We ran r2SCAN+rVV10 on Zn2SnAs3 (Cc) and found that its elastic shear modulus is 20.9 GPa, its Young's modulus is 56.6 GPa, its Poisson ratio is 0.35, its calculated density is 5.52 g/cm3, its bulk modulus is 65.0 GPa and its elastic anisotropy index Aᵁ is 0.89.

We ran r2SCAN+rVV10 on Ag1 F12 Nb2 (P-1) and found that its elastic shear modulus is 9.3 GPa, its Young's modulus is 24.3 GPa, its Poisson ratio is 0.30, its calculated density is 4.14 g/cm3, its bulk modulus is 20.2 GPa and its elastic anisotropy index Aᵁ is 3.2.

When Hf2NbGe6 (C222) is calculated with r²SCAN, the elastic shear modulus is 104 GPa, the Young's modulus is 249 GPa, the Poisson ratio is 0.19, the calculated density is 9.58 g/cm3, the bulk modulus is 135 GPa and the elastic anisotropy index Aᵁ is 0.15.

When La1 P1 S4 (I41/acd) is calculated with r2SCAN+rVV10, the elastic shear modulus is 18.7 GPa, the Young's modulus is 48.5 GPa, the Poisson ratio is 0.30, the calculated density is 3.35 g/cm3, the bulk modulus is 39.1 GPa and the elastic anisotropy index Aᵁ is 0.16.

When Al1 La1 Li1 (Imma) is calculated with r²SCAN, the elastic shear modulus is 25 GPa and the Young's modulus is 61 GPa.

When Nb3W (Cmme) is calculated with r²SCAN, the elastic shear modulus is 38 GPa and the Young's modulus is 107 GPa.

We ran r²SCAN on Al1 Cu2 S1 Se2 (Cc) and found that its elastic shear modulus is 24.6 GPa, its Young's modulus is 66.8 GPa, its Poisson ratio is 0.36, its calculated density is 4.74 g/cm3, its bulk modulus is 77.1 GPa and its elastic anisotropy index Aᵁ is 1.2.

When W2Fe3P (P63/mmc) is calculated with r²SCAN, the elastic shear modulus is 119 GPa, the Young's modulus is 307 GPa, the Poisson ratio is 0.29, the calculated density is 12.6 g/cm3, the bulk modulus is 239 GPa and the elastic anisotropy index Aᵁ is 0.09.

When Nb1 V1 W1 (Imma) is calculated with r²SCAN, the elastic shear modulus is 90.2 GPa, the Young's modulus is 239 GPa, the Poisson ratio is 0.33, the calculated density is 11.2 g/cm3, the bulk modulus is 229 GPa and the elastic anisotropy index Aᵁ is 0.09.

We ran r²SCAN on Ca2P2Se6 (P21/c) and found that its elastic shear modulus is 17.7 GPa, its Young's modulus is 45.3 GPa, its Poisson ratio is 0.28, its calculated density is 4.04 g/cm3, its bulk modulus is 33.8 GPa and its elastic anisotropy index Aᵁ is 0.24.

We ran r²SCAN on Co3Al4 (R-3m) and found that its elastic shear modulus is 81.2 GPa, its Young's modulus is 205 GPa, its Poisson ratio is 0.26, its calculated density is 5.50 g/cm3, its bulk modulus is 145 GPa and its elastic anisotropy index Aᵁ is 2.2.

When B2 Ba1 Mg1 O5 (P21/c) is calculated with r²SCAN, the elastic shear modulus is 30.0 GPa, the Young's modulus is 79.3 GPa, the Poisson ratio is 0.32, the calculated density is 3.95 g/cm3, the bulk modulus is 66.2 GPa and the elastic anisotropy index Aᵁ is 3.8.